Calculated properties

Cd1 Ni2 Sc3 (No. 123) was studied in r2SCAN meta-GGA, where its cell volume V equals 105.8 Å³ and its number of atoms in the cell equals 6.
Within r2SCANh, Cu16MgCd7Sn8S32 (I-42m) is found to have a cell volume of 2703 Å³ and a number of formula units Z of 2.